Crystal, Space group, System, Functional, Remark, Result
zinc-blende Si₀.₅Ge₀.₅, -, "missing Ge atom paired with Si-site C, chemically ordered alloy", DFT (r2SCAN), C_Si–v_Ge(-1) can rearrange into a lower defect; C_Si–v_Ge(-2) can rearrange into a lower defect, transition level above valence band (-1/-2) 0.67 eV
MoW₂RbO₈, "P-3m1, #164", -, hybrid DFT (HSE06), -, calculated band gap 2.74 eV
I41/amd Mg2NF(101) on P63mc ZnO(10-10), -, -, r2SCAN+rVV10, -, work of separation 1.77 J/m²; shortest distance across 1.94 Å; interface dipole -2.01 eV
Hf6FeGe2, P31m, -, DFT (r2SCAN), -, density of states within about 0.4 eV of the Fermi level 0.919 states/eV per atom
Lu3Ga5O12, Ia-3d, "Lu vacancy, in the growth that favours it most", r2SCAN with HSE06 band edges, -, formation energy with Fermi level at valence band top (charge +3) 6.16 eV; formation energy with Fermi level at valence band top (charge -2) 9.21 eV; formation energy with Fermi level at valence band top (charge -3) 11.41 eV
Nd₄B₄O₁₁F₂, "C2/c, #15", -, DFT (r2SCAN), 4f levels left out, energy above hull 0.0 meV/atom; density 6.07 g/cm³
bcc Nb(100) on tetragonal SnO(001), -, -, r2SCAN+rVV10 with HSE06 band edges, this method failed a lab check: a barrier's change between two metals on one substrate, electron barrier -0.148 eV; hole barrier 0.390 eV
BiO₄I, "Pca2₁, #29", interstitial O, r2SCAN+rVV10 with HSE06 band edges, -, transition level above valence band (+2/+1) 0.83 eV; transition level below conduction band (+2/+1) 2.71 eV; transition level above valence band (+1/0) 1.13 eV; transition level below conduction band (+1/0) 2.41 eV; transition level above valence band (0/-2) 1.67 eV; transition level below conduction band (0/-2) 1.88 eV
Ge₅S₆, "C2/m, #12", -, r2SCAN+D4, -, volume 25.4 Å³/atom
SrCuS₂O₈, "P-1, #2", T = 300 K, DFT (r2SCAN), -, lattice thermal conductivity (a) 2.6 W/(m K); lattice thermal conductivity (b) 1.8 W/(m K); lattice thermal conductivity (c) 1.4 W/(m K)
P42/mnm MoO2(001) on Fm-3m CaTe(100), -, -, r2SCAN+rVV10, this method failed a lab check: work of separation, work of separation 0.79 J/m²
Ru₅MnTa₆, "Immm, #71", -, DFT (r2SCAN), -, nearest neighbours (Ta–Mn) 2.65 Å; nearest neighbours (Ta–Ru) 2.70 Å
Al₂ZnPt₄Y, "R-3m, #166", -, DFT (r2SCAN), -, states at the Fermi level per eV per atom of its element (Y 4d) 0.50; states at the Fermi level per eV per atom of its element (Pt 5d) 0.15; states at the Fermi level per eV per atom of its element (Zn 3d) 0.010; states at the Fermi level per eV per atom of its element (Al 3p) 0.32
Ba₂YC₂O₆F₃, "Pbcn, #60", T = 600 K, DFT (r2SCAN), -, lattice thermal conductivity within one 100 nm grain (a) 0.97 W/(m K); lattice thermal conductivity within one 100 nm grain (b) 0.95 W/(m K); lattice thermal conductivity within one 100 nm grain (c) 0.98 W/(m K)
ordered Cd₀.₅Zn₀.₅Se, "I-42d, #122", "Cd-site Eu, under the most favorable growth conditions for the defect", r2SCAN+rVV10 with HSE06 band edges, -, formation energy with Fermi level at valence band top (charge +1) 0.66 eV; formation energy with Fermi level at valence band top (charge 0) 1.28 eV
Sc2(CN2)3, R-3c, "interstitial N, in equilibrium with the phases into which the crystal would decompose", r2SCAN with HSE06 band edges, -, formation energy with Fermi level at valence band top (charge +1) 0.99 eV; formation energy with Fermi level at valence band top (charge 0) 4.10 eV; formation energy with Fermi level at valence band top (charge -1) 5.99 eV; formation energy with Fermi level at valence band top (charge -2) 9.53 eV; formation energy with Fermi level at valence band top (charge -3) 12.16 eV
SnCs₂BrCl₃, "I4mm, #107", -, r2SCAN+rVV10, -, energy of formation -1.80 eV/atom
CdAg₂SiTe₄, "I-42m, #121", "Cd-site Co, under the most favorable growth conditions for the defect", r2SCAN+rVV10 with HSE06 band edges, -, formation energy with Fermi level at valence band top (charge +1) 1.02 eV; formation energy with Fermi level at valence band top (charge 0) 1.03 eV; formation energy with Fermi level at valence band top (charge -1) 1.91 eV; formation energy with Fermi level at valence band top (charge -2) 3.85 eV
Sc0.75Ti0.25Pd2In, Fm-3m, random alloy, DFT (r2SCAN), -, mean nearest neighbour distances (Sc–Pd) 2.84 Å; mean nearest neighbour distances (Ti–Pd) 2.75 Å
Sc₄La, "I4/m, #87", -, DFT (r2SCAN), -, plasma frequency 2.51 eV; rms Fermi velocity 2.09 ×10⁵ m/s; resistivity times mean free path 17.3 ×10⁻¹⁶ Ω m²; lowest plasma frequency 2.35 eV; highest plasma frequency 2.80 eV; resistivity times mean free path along best axis 13.8 ×10⁻¹⁶ Ω m²
TaHf₂Se₆, "R-3, #148", "two-dimensional (2D) nanosheet, number of layers: 1", r2SCAN+D3(BJ), -, cleavage energy 0.39 J/m2
HfPd, P4/nmm, -, DFT (r2SCAN), -, density of states within about 0.2 eV of the Fermi level 0.757 states/eV per atom; mean Fermi velocity 2.688 10⁵ m/s
Ga₂NiSc, "Cmcm, #63", -, DFT (r2SCAN), -, shear modulus 69 GPa; Young's modulus 174 GPa
NbWSi, Pnma, -, DFT (r2SCAN), -, colour CIELAB (L*) 78; colour CIELAB (a*) 0.00; colour CIELAB (b*) 1; colour CIELAB (C*) 1
"interface of ZnCdTe (62.5% Zn) with ZnTe, coherently strained to (001)-oriented Zn₀.₆₂₅Cd₀.₃₇₅Te", -, -, HSE06 + SOC, -, electron barrier from the first layer into the second 0.235 eV; hole barrier from the first layer into the second -0.0732 eV; calculated first layer's gap 1.62 eV; calculated second layer's gap 1.78 eV
Cr32N3, P2/m, -, DFT (r2SCAN), -, mean Bader charge (Cr) 0.15 e; mean Bader charge (N) -1.64 e
BiCa₅, "Cmmm, #65", -, DFT (r2SCAN), -, states at the Fermi level 0.64 per eV per atom
AuCdSr₂, "Amm2, #38", keeping the Sr₂MgAu lattice, r2SCAN+SOC, -, density of states within about 0.2 eV of the Fermi level 0.653 states/eV per atom; mean Fermi velocity 4.230 10⁵ m/s
TaTl₃S₂, "P-6m2, #187", -, r2SCAN+rVV10, -, density 9.88 g/cm³; energy above competing phases 24 meV/atom; cohesive energy 4.25 eV/atom; states at Fermi level 0.41 per eV per atom
Na₃YB₂O₆, "P2₁/c, #14", -, DFT (r2SCAN), -, bulk modulus 62 GPa
BaCd2F6, Immm, -, PET-MAD-S 1.6 (machine-learned potential), -, lowest optical phonon at the zone centre (negative if imaginary) 77.41 cm⁻¹
Mg₂CaBa₈, "Immm, #71", -, DFT (r2SCAN), -, volume 53.6 Å³/atom